Computed values

PBE+U run on Cu₂SeSO₈ (Amm2) (remark: another spin order may be lower) finished: total magnetic moment per formula unit = 2.00 μB
DD-RSH-CAM run on MnPbO3 (R-3) finished: magnetic moment per formula unit = 0.00 μB
optB86b-vdW run on NaMgN (P4/nmm) finished: magnetic moment = 0.00 μB per formula unit
r2SCAN+rVV10 run on Zn₇Al₂O₁₄H₁₄Br₆F₄ (P1̄) finished: total magnetic moment per formula unit = 0.00 μB
r2SCAN+rVV10 run on Cu₂ZnSnS₄ (Pc) finished: magnetic moment = 0.00 μB per formula unit
r2SCAN+U run on Dy₂NiO₄ (Cmce) (remark: 4f moments left out) finished: total spin moment = 0.00 μB/formula unit
r2SCAN+rVV10 run on SnNb₂Te₄ (P2₁/c) finished: magnetic moment = 0.00 μB per formula unit
r2SCAN run on Mg(BF₄)F (C2/c) finished: total magnetic moment per formula unit = 0.00 μB
r2SCAN run on Ga₂B (P3̄m1) finished: magnetic moment = 0.00 μB/formula unit
r2SCAN run on LaSc5Zn4 (P4/mmm) finished: magnetic moment = 0.00 μB per formula unit
HSE06 run on GeSe₂ (I4̄2d) finished: net magnetic moment per formula unit = 0.00 μB
r2SCAN run on GdAlO₃ (R3̄c) finished: total magnetic moment per formula unit = 0.00 μB